DFT results

With optB88-vdW, we obtain for W2Mo2Se6TeS (P3m1) a unit cell volume of 260.2 Å³, a number of atoms in the cell of 12 and a volume per atom of 21.68 Å³.